With r²SCAN, we obtain for a Re3Pt4(10-10) slab in P6_3/m a specific surface energy of 2.2 J m⁻². With r²SCAN+rVV10, we obtain for the (01-18) surface of ScZr2NbFe8 in R3m a specific surface energy of 2.8 J m⁻². With r²SCAN, we obtain for a MgZn3Ga2(011) slab in Immm (terminated by Zn over Mg) a specific surface energy of 0.8 J m⁻². Calculations on a VCoRuSi(312) slab in P4/nmm with r²SCAN yield a specific surface energy of 2.5 J m⁻². With r²SCAN, we obtain for a Ba2Cu3AuSb4(001) slab in P-4m2 (terminated by a half-occupied layer of CuAu over Sb) a specific surface energy of 0.8 J m⁻². With r²SCAN, we obtain for a LiTl2GaF6(111) slab in Fm-3m a specific surface energy of 0.2 J m⁻². With r²SCAN, we obtain for the (11-20) surface of NbCuSe2 in P63mc (3.5 Å film) a specific surface energy of 0.9 J m⁻². With r²SCAN, we obtain for the (0001) surface plane of Rb2Mo3O9(TeO3) in R3 a specific surface energy of 0.3 J m⁻².